Calculated properties

formula & space group & method & unit-cell volume [Å³] & number of atoms in the cell & volume per atom [Å³] \\
\hline
Ag8Ge & I4/mmm & DFT-PBEsol & 300.6 & 18 & 16.70 \\